With DFT (r2SCAN), we obtain for a-Ge0.31Te0.5Se0.19 (remark: a learned potential made the glass) a DC dielectric constant of 20.3.
Calculations on N substituting for C in YRhBC (P4/nmm) (1 in 8) with hybrid DFT (HSE06) yield a substitutional energy of -3.05 eV.
With DFT (r2SCAN), we obtain for L12 Pt3Pd a lowest zone-centre optic mode frequency (negative when imaginary) of 121.5 cm^-1, an electron-phonon mass enhancement parameter λ of 0.524 and a 300 K electron mean free path of 5.813 nm.
Calculations on ScBiS2 (C2/c) (-0.8% uniaxial strain along [010]) with DFT (r2SCAN) yield a lowest zone-centre optic mode frequency (negative when imaginary) of 10.68 cm^-1.
With DFT (r2SCAN), we obtain for Fe3In2Si4 (Cmcm) a D_calc of 6.826 g/cm³, a mean distance to the closest neighbouring atom of 2.395 angstrom, a lattice parameter a of 3.657 angstrom, a unit-cell edge length b of 12.96 angstrom, a lattice constant c of 10.46 angstrom and a mean In-site bond distance (CN = 11) of 2.783 angstrom.
Calculations on Ti5TaN6 (C2/m) with DFT (r2SCAN) yield a ratio of absorption cross-section to particle volume for a small sphere suspended in water at wavelengths of 400 to 700 nm of 50 μm²/μm³ and a ratio of absorption cross-section to particle volume for a small sphere suspended in water at wavelengths of 700 to 1350 nm of 1.1 μm²/μm³.
With r2SCAN+rVV10, we obtain for Sn3S4 (R-3m, no. 166) a bulk modulus of 42 GPa.
Calculations on Al2TeS (P4/mmm, no. 123) with MACE-MPA-0 (machine-learned potential) yield an elastic stiffness coefficient c44 of 15.69 GPa, an isotropic Poisson ratio (VRH) of 0.271, a vL (polycrystal) of 4.546 km s⁻¹, an aggregate shear-wave velocity VS of 2.546 km s⁻¹ and a Debye temperature from elastic constants of 302.0 K.
Calculations on the Ag_Pd defect (6-fold site) in BaPd5 (P6/mmm, no. 191) (substitution level 1/30) with DFT (r2SCAN) yield a substitutional energy of 0.04 eV.
With DFT (r2SCAN), we obtain for gamma-MoNi3 a formation enthalpy of -0.05 eV per atom.
With r2SCAN + SOC, we obtain for V5WMn4 (P4/mmm, no. 123) a magnetocrystalline anisotropy coefficient of -1.14 MJ/m³.
With r2SCAN+rVV10 shifted to the HSE06 gap, we obtain for CsLaHgS3 (Cmcm, no. 63) a na(589 nm) of 2.40, a refractive index n along [010] at λ = 589 nm of 2.28 and a nc(589 nm) of 2.47.
Calculations on Ca2Cu2Sn (Immm, no. 71) with DFT (r2SCAN) yield an average atomic basin volume of calcium from Bader analysis of 14.8 Å3, an average atomic basin volume of copper from Bader analysis of 22.2 Å3 and an average atomic basin volume of tin from Bader analysis of 35.5 Å3.
Calculations on Sr2SnS4 (Cmmm, no. 65) with r2SCAN+rVV10 yield a computed bandgap energy of 1.21 eV.
With TM, we obtain for InAl2P3 (C2/m, no. 12) (at 0.5 GPa) (remark: doubtful) a conduction-band effective mass of 0.24 mₑ.
With DFT (r2SCAN), we obtain for NbCoSi (P4/nmm, no. 129) a lattice parameter a of 3.595 angstrom, a lattice constant c of 6.199 angstrom, a D_calc of 7.457 g/cm³ and a mean distance to the closest neighbouring atom of 2.402 angstrom.
With DFT (PBEsol), we obtain for CaNiSnGe2 (I4mm, no. 107) a near-Fermi-level density of states (DOS, window half-width ≈ 0.2 eV) of 0.359 states/eV per atom.
Calculations on BaLaCu2Ge2 (P-3m1, no. 164) with DFT (r2SCAN) yield a hyperbolic window width of 0.07 eV and a mean ε2 over 800–2500 nm (interband only, no Drude term) of 26.
With DFT (r2SCAN), we obtain for Ti2AgC (R-3m) a Vzz at the Ti nucleus of 2.34 ×10²¹ V/m², an electric field gradient asymmetry η at the titanium nucleus of 0.00, a magnitude of the Ti quadrupole coupling constant of 14.0 MHz, a highest pure quadrupole resonance frequency of titanium of 3.00 MHz, a Vzz at the Ag nucleus of -5.16 ×10²¹ V/m² and an electric field gradient asymmetry η at the silver nucleus of 0.00.
Calculations on a (210)-oriented WMnB surface (Pnma, no. 62) (B-terminated, with W beneath) with DFT (r2SCAN) yield a surface energy σ of 3.14 J m-2.
Calculations on Pb3MgHg2Te6 (Cmmm, no. 65) (at 8 GPa) with DFT (PBEsol) yield a volume per atom of 26.6 Å^3/atom.
With r2SCAN+rVV10, we obtain for C8H11Cl2O2PPd (P-1, no. 2) an occupation n_3p per P atom of 1.8, a VBM-referenced center of mass of the occupied P 3p partial DOS of -5.24 eV, an occupation n_2p per O atom of 4.3, a VBM-referenced center of mass of the occupied O 2p partial DOS of -4.29 eV, an occupation n_3p per Cl atom of 5.5 and a VBM-referenced center of mass of the occupied Cl 3p partial DOS of -1.98 eV.
Calculations on Pd7Hg (Fm-3m) with DFT (LDA) yield a near-Fermi-level density of states (DOS, window half-width ≈ 0.2 eV) of 1.465 states/eV per atom.
With DFT (r2SCAN), we obtain for Fe5Ga (Cmmm, no. 65) a maximum local magnetic moment of 2.82 Bohr magnetons, a spontaneous magnetization of 2.11 T, a modulus of the electron spin polarization P(EF) of 34 % and a ferromagnetic stabilization energy relative to the lowest competing magnetic order of 82 meV per magnetic atom.
Calculations on MnInTeO6 (Pc, no. 7) with r2SCAN+U yield an elastic modulus c46 of -20.8 GPa.
With DFT (r2SCAN), we obtain for AgAsSe (Pbcn, no. 60) a formation enthalpy of -0.10 eV per atom.
Calculations on TiNiPd2 (P4/mmm, no. 123) with DFT (r2SCAN) yield a maximum ρλ over the transport axes of 33.8 ×10⁻¹⁶ Ω m².
With DFT (r2SCAN), we obtain for Rh4AlGe3 (R3, no. 146) a volume per atom of 14.1 Å^3/atom.
Calculations on CuCrTaO6 (P42nm, no. 102) with r2SCAN+U yield a computed bandgap energy of 0.26 eV.
Calculations on KNaAgCl3 (P21/m, no. 11) with r2SCAN+rVV10 yield a hull distance of 47 meV per atom, a cohesive energy of the solid of 3.18 eV per atom and a D_calc of 3.05 g/cm³.
Calculations on Li5Mn2Fe3O10 (P-1, no. 2) with r2SCAN+U yield a m*_DOS (electrons) of 13 mₑ, a CB effective density of states at 300 K of 1.2e+21 per cm³, a splitting between the lowest CB and the next like-spin CB of 0.00 eV, a hole mass of 2.2 mₑ, a valence band DOS mass of 6.2 mₑ and a valence-band effective DOS at 300 K of 3.9e+20 per cm³.
Calculations on SrCeV2O8 (I-4m2) with DFT (r2SCAN) yield an in-plane (ab) hole effective mass of 3.3 mₑ and a hole eff. mass (c direction) of 6.0 mₑ.